Formula & Space group & Theory & Result \\
\hline
C12H14N2O3S & P-1 & r²SCAN+rVV10 & volume of the conventional unit cell 585.6 Å³; number of atoms in the cell 64 \\
cubic InNiRuSc & F$\bar{4}$3m, #216 & DFT-LDA & volume of the conventional unit cell (Z = 4) 240.9 Å³ \\
Mg2STe & I-42d & DFT (PBEsol) & volume of the conventional unit cell (16 atoms) 438.3 Å³; volume per atom 27.39 Å³ \\
chalcopyrite InLiSe$_{2}$ & - & DFT (PBE) & volume of the conventional unit cell 432.8 Å³; number of atoms in the cell 16 \\
rhombohedral CrCu$_{3}$Te$_{3}$S & R3m, #160 & r2SCAN meta-GGA & volume of the conventional unit cell (hexagonal axes) 578.9 Å³; number of formula units Z 3 \\
Ga3Al3SbP2As3 & Cm & GFN1-xTB (tight binding) & volume of the conventional unit cell 552.3 Å³; number of atoms in the cell 24 \\
trigonal Au$_{2}$MgSrSi$_{2}$ & P$\bar{3}$m1, #164 & HSE06 hybrid DFT & volume of the conventional unit cell (6 atoms) 121.7 Å³ \\
rhombohedral Ir$_{8}$MgY$_{3}$ & R3m, #160 & r2SCAN meta-GGA & volume of the conventional unit cell (hexagonal axes, 36 atoms) 630.4 Å³ \\
Li5TiN3 & Imm2 & r²SCANh & volume of the conventional unit cell 167.9 Å³; number of formula units Z 2 \\
orthorhombic GaCoSc & Pnma, #62 & r2SCAN meta-GGA & volume of the conventional unit cell 190.3 Å³; number of formula units Z 4 \\
monoclinic Ni$_{2}$TiHfSi$_{8}$ & P2/m, #10 & PET-OMat-S (machine-learned potential) & volume of the conventional unit cell 183.5 Å³; number of formula units Z 1; volume per atom 15.29 Å³ \\
cubic AuCaSrAs & F$\bar{4}$3m, #216 & N12-SX & volume of the conventional unit cell 411.2 Å³; number of atoms in the cell 16 \\